antimony impurity on the Si site at the Si(001)/SiO2 interface, structural model including a dimer (2D concentration of 1.69×10¹⁴ atoms per cm²) was studied in hybrid DFT (HSE06) (remark: a nearly equal site gives another shift; energies inside the oxide are probably several eV too high; an idealized interface; this method failed its lab check), where its energy with respect to the main interfacial site when replacing Si in the silicon interior equals -0.01 eV, its relative energy (Si site in the 3rd Si atomic layer vs. main interface site) equals 0.03 eV, its solute energy relative to the main interface site (Si site, second atomic layer on the Si side) equals 0.00 eV and its dopant energy on the Si sublattice deep inside SiO2, relative to the primary interface site equals 5.38 eV. Si→As substitution at the NiSi2(001)/Si(001) junction interface (2D concentration of 1.69×10¹⁴ atoms per cm²) was studied in hybrid DFT (HSE06) (remark: an idealized interface; the same calculation in r2SCAN failed its lab check), where its energy with respect to the main interfacial site when replacing Si in the silicon interior equals 0.31 eV, its relative energy (Si site in the 3rd Si atomic layer vs. main interface site) equals 0.00 eV and its dopant energy on the Si sublattice deep inside NiSi2, relative to the primary interface site equals 0.66 eV.